Computed values

r2SCAN run on Sc4AuZnGa2 (R-3m) finished: total DOS at the Fermi energy calculated with SOC = 0.58 per eV per atom
r2SCAN+rVV10 run on La4SI5 (C2/m) finished: total DOS at the Fermi energy calculated with SOC = 0.29 per eV per atom
r2SCAN run on Sc5Pt9Ge7 (P-6, no. 174) finished: total DOS at the Fermi energy calculated with SOC = 0.19 per eV per atom
r2SCAN run on TaAgAu2 (P4/mmm) finished: total DOS at the Fermi energy calculated with SOC = 0.55 per eV per atom
r2SCAN run on AuSn2 (I4/mcm, no. 140) finished: total DOS at the Fermi energy calculated with SOC = 0.36 per eV per atom
r2SCAN run on TaVMo2 (P4/mmm) finished: total DOS at the Fermi energy calculated with SOC = 0.61 per eV per atom
r2SCAN run on Pd3AuSn2 (P-3m1, no. 164) finished: total DOS at the Fermi energy calculated with SOC = 0.38 per eV per atom
r2SCAN run on SrPd2Sb (R-3m, no. 166) finished: total DOS at the Fermi energy calculated with SOC = 0.45 per eV per atom
r2SCAN run on Pt5AgZn6 (Cmmm, no. 65) finished: total DOS at the Fermi energy calculated with SOC = 0.22 per eV per atom
r2SCAN run on Au8InSi2 (C2/m, no. 12) finished: total DOS at the Fermi energy calculated with SOC = 0.28 per eV per atom
r2SCAN run on ZrRuPtIn (F-43m) finished: total DOS at the Fermi energy calculated with SOC = 0.40 per eV per atom
r2SCAN run on Hf3Pd12Al (P4/mmm, no. 123) finished: total DOS at the Fermi energy calculated with SOC = 0.11 per eV per atom
r2SCAN run on ordered ScPtGa0.5Al1.5 (Cm, no. 8) finished: total DOS at the Fermi energy calculated with SOC = 0.38 per eV per atom
r2SCAN run on MgHf4S8 (C2/m, no. 12) finished: total DOS at the Fermi energy calculated with SOC = 0.33 per eV per atom, cohesive energy including spin-orbit coupling = 5.54 eV per atom
r2SCAN run on Ag2Ga2Sn (P4/mbm, no. 127) finished: total DOS at the Fermi energy calculated with SOC = 0.35 per eV per atom
r2SCAN+rVV10 run on ordered Ta0.5Nb0.5Se2 (C2/m, no. 12) finished: total DOS at the Fermi energy calculated with SOC = 0.59 per eV per atom
r2SCAN run on SrPd2Bi (Pna2_1, no. 33) finished: total DOS at the Fermi energy calculated with SOC = 0.26 per eV per atom
r2SCAN run on Sr2RhAuC (P4/mmm) finished: total DOS at the Fermi energy calculated with SOC = 0.34 per eV per atom
r2SCAN run on Sc4Ir3Pd (P4/mmm) finished: total DOS at the Fermi energy calculated with SOC = 0.32 per eV per atom
r2SCAN run on MgTi2Co2Ir2Al (P-4m2, no. 115) finished: total DOS at the Fermi energy calculated with SOC = 0.30 per eV per atom, cohesive energy including spin-orbit coupling = 5.29 eV per atom
r2SCAN+rVV10 run on TlAuS (Pmma, no. 51) finished: total DOS at the Fermi energy calculated with SOC = 0.01 per eV per atom
r2SCAN+rVV10 run on BiPd2Te2 (P6_3/mmc, no. 194) finished: total DOS at the Fermi energy calculated with SOC = 0.49 per eV per atom
r2SCAN run on WMoBeB (Amm2, no. 38) finished: total DOS at the Fermi energy calculated with SOC = 0.38 per eV per atom
r2SCAN run on YbPd2Ge2 (I4/mmm, no. 139) finished: total DOS at the Fermi energy calculated with SOC = 1.36 per eV per atom
r2SCAN run on Ir3Ga7 (Im-3m, no. 229) finished: total DOS at the Fermi energy calculated with SOC = 0.36 per eV per atom
r2SCAN run on orthorhombic cobalt diantimonide finished: total DOS at the Fermi energy calculated with SOC = 0.28 per eV per atom
r2SCAN run on FePt2Cu2 (C2/m, no. 12) finished: total DOS at the Fermi energy calculated with SOC = 0.43 per eV per atom, cohesive energy including spin-orbit coupling = 4.72 eV per atom
r2SCAN run on Y2Ni15Ir2 (R-3m, no. 166) finished: total DOS at the Fermi energy calculated with SOC = 0.98 per eV per atom, cohesive energy including spin-orbit coupling = 4.89 eV per atom
r2SCAN run on Ba3Ir2Zn (P2_1/c, no. 14) finished: total DOS at the Fermi energy calculated with SOC = 0.42 per eV per atom
r2SCAN run on Hf2Ti4In3 (C2/m) finished: total DOS at the Fermi energy calculated with SOC = 0.49 per eV per atom
r2SCAN+rVV10 run on PdIrTe4 (P2/m, no. 10) finished: total DOS at the Fermi energy calculated with SOC = 0.33 per eV per atom
r2SCAN run on MnSbS2 (P2/c) finished: total DOS at the Fermi energy calculated with SOC = 0.27 per eV per atom